[AM05] cubic magnesium silicide (Mg2Si) (space group Fm-3m) (remark: doubtful: the gap is so narrow that the bands may be crossed or inverted): calculated electronic band gap = 0.12 eV; vs experimental value: band gap 0.8 eV (approximate value)
[r²SCAN+U] Ra2CuGe2O7 (space group P-421m): calculated electronic band gap = 2.35 eV
[r²SCAN] LiTiIrSi (space group F-43m): calculated electronic band gap = 1.22 eV
[r²SCAN] monoclinic Rb5Np2O8(O2)2 (space group C2/m): calculated electronic band gap = 0.00 eV
[HSE06] monoclinic CsCeGeS4 (space group P21/m): calculated electronic band gap = 3.26 eV
[HSE06] monoclinic C15H15IN2O4 (space group Cc): calculated electronic band gap = 3.32 eV
[HSE06] C2H5Cu2N5O5S (space group P21/c): calculated electronic band gap = 3.26 eV
[HSE06] ZrGeO4 (space group I41/a): calculated electronic band gap = 5.78 eV
[HSE06] orthorhombic Sc4SiBr6 (space group Pbam): calculated electronic band gap = 0.00 eV
[r²SCAN] tetragonal HfZrMoZn (space group P4mm): calculated electronic band gap = 0.00 eV
[HSE06] Ra2Al2O5 (space group Ima2): calculated electronic band gap = 3.94 eV
[HSE06] hexagonal Ti6CuTe2 (space group P-62m): calculated electronic band gap = 0.00 eV
[HSE06] triclinic La10Bi8O27 (space group P1): calculated electronic band gap = 2.22 eV
[HSE06] Bi2(SeO3)2(SeO4) (space group C2/c): calculated electronic band gap = 5.10 eV
[r²SCAN] trigonal Ni3Sn4 (space group P-3m1), at the lattice parameters of Ge3Sn4: calculated electronic band gap = 0.00 eV; vs experimental value: unstrained Ni3Sn4 (C2/m): band gap 0 eV (metallic, no gap)
[DD-RSH-CAM] orthorhombic barium titanium oxide: calculated electronic band gap = 4.86 eV; vs experimental value: BaTiO3 (perovskite, P4mm): band gap 3.3 eV (approximate)
[HISS] cubic ordered Mg0.5Zn0.5La (space group Fm-3m): calculated electronic band gap = 0.00 eV
[HSE06] monoclinic KCeGeSe4 (space group P21): calculated electronic band gap = 2.49 eV
[HISS] Nb5Mo3 (space group P4/mmm), -1% biaxial strain in the (100) plane: calculated electronic band gap = 0.00 eV
[HSE06] CoMnFe(PO4)3 (space group Pm): calculated electronic band gap = 2.31 eV
[optPBE-vdW] monoclinic NiNb2Se6 (space group C2/m): calculated electronic band gap = 0.00 eV
[PBEsol] rhombohedral Pb3SnO6 (space group R-3): calculated electronic band gap = 0.86 eV
[r²SCANh] tetragonal ordered In0.4Al0.6As (space group I-4m2), under 4 GPa: calculated electronic band gap = 2.12 eV
[r²SCAN] trigonal ordered MgSe0.5Te0.5 (space group P3m1), +4.5% shear deformation between [0001] and [1-100]: calculated electronic band gap = 2.38 eV